When AsF4I in #129 is calculated with DFT (LDA) (remark: doubtful: it relaxed to a cell whose proportions differ from the given one's by over 8%), the volume of the unit cell (12 atoms) is 211.6 Å³ and the volume per atom is 17.63 Å³.
When tin germanide (Sn3Ge) in #115 is calculated with DFT-r2SCAN, the volume of the conventional unit cell (4 atoms) is 128.2 Å³ and the volume per atom is 32.04 Å³.